Crystal  Space group  Case  Theory  Remark  Result
AgBi6S9  C2/m, monoclinic  -  r²SCAN+rVV10  metallic, and in good metals electrons carry most of the heat  B/G ratio 2.77; vl 3.31 km s⁻¹; speed of sound (transverse waves) 1.63 km s⁻¹; mean acoustic wave velocity 1.83 km s⁻¹; T_Debye 187 K; theoretical minimum κL 0.43 W/m·K
ordered Hf0.5Zr0.5CuSi2  P4mm, tetragonal  -  DFT-r2SCAN  -  Zr quadrupolar coupling magnitude 2.65 MHz; highest zero-field quadrupole resonance frequency of the Zr nuclei 0.794 MHz; principal EFG component Vzz at the Cu site 0.79 ×10²¹ V/m²; electric field gradient asymmetry η at the copper nucleus 0.25; Cu quadrupolar coupling magnitude 4.20 MHz; highest zero-field quadrupole resonance frequency of the Cu nuclei 2.12 MHz
TiO(SeO3)  P21/c  -  r²SCAN+rVV10  -  formation energy from the elements -2.02 eV atom⁻¹
HfIrAs  Pnma, orthorhombic  (112) surface  r²SCAN+rVV10  -  WF 4.35 eV
PtSTe/WSe2 heterobilayer  -  -  r²SCAN+rVV10 with HSE06 band edges  -  barrier height for electrons going from WSe2 to PtSTe -0.240 eV
CaMg2TcN4  Pmn2_1, orthorhombic  -  DFT-r2SCAN  -  me*[010] 2.2 m0; effective electron mass in the c direction 2.8 m0; me*[100] 10 m0
ZnGa2TiO6  C2/m, monoclinic  -  DFT-r2SCAN  -  density 5.55 g/cm³; energy relative to competing phases 69 meV per atom; cohesive energy per atom 5.23 eV atom⁻¹
BaBiInBr6  P-31c, trigonal  -  r²SCAN+rVV10  -  formation energy from the elements -1.31 eV atom⁻¹
lithium hexafluoroaluminate  Pna2_1, orthorhombic  -  DFT-r2SCAN  signs depend on the cell's orientation  piezoelectric constant e15 0.03 C m⁻²; piezoelectric constant e24 -0.19 C m⁻²; piezoelectric constant e31 -0.07 C m⁻²; piezoelectric constant e32 -0.16 C m⁻²; piezoelectric constant e33 -0.01 C m⁻²
Ce3Ga4Cl  I4/mcm, tetragonal  (101) surface, outermost layer a half layer of Cl, subsurface Ga  DFT-r2SCAN  -  WF 3.64 eV
Al0.108Ga0.892P  F-43m, cubic  random substitutional alloy  DFT-HSE06  -  computed band gap with SOC 2.25 eV; computed minimum of Ec(k) − Ev(k) over the k-points evaluated 2.91 eV; computed Eg bowing factor 0.00 eV
ordered NiGe0.25Si1.75  P-43m, cubic  -  DFT-PBEsol  -  magnetic moment per atom 0.00 Bohr magnetons per atom